{"compound": "Mn-Ni-Al compound MnNiAl₂", "space_group": "P4/mmm", "method": "MACE-MPA-0 (machine-learned potential)", "unit-cell volume (Z = 1) [Å³]": 50.59}